Simulation summary

crystal	symmetry	method	result
monoclinic Bi₆SeS₅Te₃	Cm	rev-vdW-DF2	unit cell volume 877.6 Å³; number of formula units Z 2; volume per atom 29.25 Å³
rhombohedral SrBi₂O₄	R-3m	HSE06+D3	unit cell volume (hexagonal axes) 410.0 Å³; number of atoms in the cell 21; volume per atom 19.52 Å³